Simulation summary

| Formula | Method | Share of {100} facets [%] | Share of the leading facets [%] | Mean work function [eV] | Mean surface stress [N/m] |
|---|---|---|---|---|---|
| L1_2 Al3Zr at Zr richness 0.5 | PBE (five facets) | 11.6 | 83.9 | 4.35 | 2.54 |